Cu1 Li2 P1 (Fm-3m, no. 225) by PET-MAD-S 1.6 (machine-learned potential) → volume of the unit cell 194.5 Å³, number of formula units Z 4
Sc3AsSe6 (P-1) by r²SCAN+rVV10 → volume of the unit cell 1960 Å³, number of atoms in the cell 80
CaMg2Se3 (P-3m1) by DFT-HSE06 → volume of the unit cell (Z = 1) 133.1 Å³
Ge1 Mg3 N1 (Pm-3m, no. 221) by DFT-r2SCAN → volume of the unit cell (5 atoms) 76.10 Å³
Al2 As3 Ga1 (P3m1, no. 156) by DFT-PBE → volume of the unit cell (6 atoms) 141.7 Å³, volume per atom 23.61 Å³
Al8 Au3 Pt1 (Pm-3m, no. 221) by DFT-HSE06 → volume of the unit cell 215.6 Å³, number of formula units Z 1
rock-salt InN (Fm-3m, no. 225) by LAK → volume of the unit cell (Z = 4) 104.2 Å³
Mo1 Nb2 S8 W1 (Pmm2, no. 25) by PBE+D3(BJ) → volume of the unit cell 216.6 Å³, number of formula units Z 1, volume per atom 18.05 Å³